DFT results

- C1 Ge7 Si2 (space group R3m), at 12 GPa: WC density of states within about 0.2 eV of the Fermi level 0.102 states/eV per atom
- Cu1 La1 Te2 (space group P-421m): r2SCAN+rVV10 electron density of states mass 0.41 m_e, effective density of conduction states at 300 K 6.7e+18 per cm³, distance to the next conduction band 0.22 eV, hole mass 1.0 m_e, hole density of states mass 2.0 m_e, effective density of valence states at 300 K 7.1e+19 per cm³
- Co5 V4 (space group I4/mmm): r²SCAN mean Bader charge (V) 0.75 e, mean Bader charge (Co) -0.60 e
- Be1 Li1 P1 (space group P4/nmm), at 300 K: r²SCAN median speed (heat carriers along the best direction) 3.5 km/s, median lifetime (heat carriers along the best direction) 3.0 ps
- Ga1 N2 Zr3 (space group P63/mmc): r²SCAN phonon energy below which half of the resistivity at 77 K lies 19 meV
- Hg6 S3 Se2 Te1 (space group P-4m2): Stillinger-Weber (force field) lowest optical phonon at the zone centre (negative if imaginary) 30.49 cm⁻¹
- NaAlAs2O7 (space group P21/c): r²SCAN electron effective mass 0.48 electron masses
- Sr4BaTe5 (space group I4/mmm): r²SCAN electron effective mass 0.38 electron masses
- As4 Hf1 Ni2 Pd2 Ti2 (space group Pm), mobile electrons: r2SCAN+SOC (remark: The undoped crystal's own electrons and holes change the coefficient by 10 μV/K or more up to 10²¹ per cm³ at 300 K, up to 10²¹ at 600 K and up to 10²¹ at 900 K, and the second set's often at heavier doping and lower temperature too. Those values, of which some even have their sign reversed, hang on the overlap, and on giving electrons and holes the same relaxation time. r2SCAN can close a real gap. HSE06 gives these bands no gap) highest power factor over relaxation time (300 K) 9.2 ×10¹⁰ W/(m K² s), highest power factor over relaxation time (600 K) 7.4 ×10¹⁰ W/(m K² s), highest power factor over relaxation time (900 K) 2.3 ×10¹⁰ W/(m K² s)
- Ge1 P2 Si1 (space group R3m): r²SCAN density 3.03 g/cm³, energy above competing phases 28 meV/atom, cohesive energy 3.92 eV/atom
- Ca2 O5 Y2 (space group P-3): r²SCAN calculated least direct gap 4.78 eV
- K2 Se2 (space group P-62m): r2SCAN+rVV10 and r2SCAN elastic constant (C11) 33.3 GPa, elastic constant (C12) 17.2 GPa, elastic constant (C13) 11.4 GPa, elastic constant (C33) 28.5 GPa, elastic constant (C44) 11.6 GPa